## Ti4Te3Se (space group C2)
PBEsol results
min. optical phonon freq. at Γ (imag. as negative): 102.5 cm^-1

## Cd$_5$MgSe$_2$Te$_4$ (space group P3m1)
r²SCAN results
min. optical phonon freq. at Γ (imag. as negative): 18.85 cm^-1
directionally averaged lattice thermal conductivity κ$_L$ at 300 K: 3.874 W/m·K
300 K lattice thermal conductivity (LTC) transverse to the c axis: 4.286 W/m·K
lattice thermal conductivity (κ$_{xx}$ + κ$_{yy}$ + κ$_{zz}$)/3 at 300 K with one isotope per element: 3.930 W/m·K

## TaKF$_6$ (space group Fm-3m), on the lattice of TlTaF6
PBEsol results
remark: doubtful: two programs disagree under PBEsol
min. optical phonon freq. at Γ (imag. as negative): 33.72 cm^-1

## enargite-type Cu$_3$PS$_4$, -1% biaxial strain in the (010) plane
PBEsol results
min. optical phonon freq. at Γ (imag. as negative): 65.97 cm^-1

## CuAgLi$_5$ (space group Imm2)
r²SCAN results
min. optical phonon freq. at Γ (imag. as negative): 28.79 cm^-1

## cubic ReO3 (space group Pm-3m), at 6 GPa
r²SCAN results
min. optical phonon freq. at Γ (imag. as negative): 374.1 cm^-1

## Zn$_2$Cd$_4$Se$_5$Te (space group P3m1)
r²SCAN results
min. optical phonon freq. at Γ (imag. as negative): 21.74 cm^-1

## Ag$_5$Ti (space group P4/mmm)
HSE06 results
remark: doubtful: a missing or small moment may come from starting with too little spin, or none
min. optical phonon freq. at Γ (imag. as negative): 54.00 cm^-1

## InRhTi$_4$ (space group P4/mmm)
r²SCAN results
min. optical phonon freq. at Γ (imag. as negative): 99.09 cm^-1

## ZrPdCu4 (space group F-43m)
PET-OMat-S (machine-learned potential) results
min. optical phonon freq. at Γ (imag. as negative): 99.00 cm^-1

## FeV$_2$ (space group P-3m1), at 5 GPa
PBEsol results
min. optical phonon freq. at Γ (imag. as negative): 247.6 cm^-1

## Ir$_6$TiHfSc$_4$ (space group C2/m), +1% biaxial strain in the (100) plane
PET-OMat-S (machine-learned potential) results
min. optical phonon freq. at Γ (imag. as negative): 62.07 cm^-1

## Zn$_2$Mg$_2$SeTe$_3$ (space group Cm)
PBEsol results
min. optical phonon freq. at Γ (imag. as negative): 37.94 cm^-1

## Al$_4$N$_3$Sb (space group Pmm2), on the lattice of Al4N3As
PBEsol results
min. optical phonon freq. at Γ (imag. as negative): 108.0 cm^-1

## γ-Ge3N4 (space group Fd-3m), +2% uniaxial strain along [001], other dimensions held
r²SCAN results
min. optical phonon freq. at Γ (imag. as negative): 146.8 cm^-1

## CsNaCdO2 (space group C2/m)
PBEsol results
min. optical phonon freq. at Γ (imag. as negative): 39.20 cm^-1

## TiSnO$_3$ (space group P2$_1$/m)
PET-MAD-S 1.6 (machine-learned potential) results
min. optical phonon freq. at Γ (imag. as negative): 53.85 cm^-1

## Cu$_4$Hg (space group I4/m), +2% uniaxial strain along [110], other dimensions held
r²SCAN results
min. optical phonon freq. at Γ (imag. as negative): 97.37 cm^-1

## Ni$_5$Fe (space group Cmmm), on the lattice of PdNi5
PBEsol results
min. optical phonon freq. at Γ (imag. as negative): 171.5 cm^-1

## Ga$_2$PSb (space group I-42d)
PBEsol results
min. optical phonon freq. at Γ (imag. as negative): 66.36 cm^-1
directionally averaged lattice thermal conductivity κ$_L$ at 300 K: 20.84 W/m·K
300 K lattice thermal conductivity (LTC) transverse to the c axis: 21.58 W/m·K
c-axis κ$_{lat}$ at 300 K: 19.34 W/m·K
lattice thermal conductivity (κ$_{xx}$ + κ$_{yy}$ + κ$_{zz}$)/3 at 300 K with one isotope per element: 21.55 W/m·K

## ZnAuBa$_4$ (space group P4/mmm)
PBEsol results
min. optical phonon freq. at Γ (imag. as negative): 21.49 cm^-1

## Pt$_2$Ta (space group Cmcm), +1.5% uniaxial strain along [100], other dimensions held
HSE06 results
min. optical phonon freq. at Γ (imag. as negative): 45.00 cm^-1

## Al$_2$Ga$_2$In$_3$N$_7$ (space group I-4m2)
HSE06 results
min. optical phonon freq. at Γ (imag. as negative): 75.81 cm^-1

## Mg$_2$As$_2$O$_7$ (space group C2/m), at 15 GPa
PET-OMat-S (machine-learned potential) results
min. optical phonon freq. at Γ (imag. as negative): -80.19 cm^-1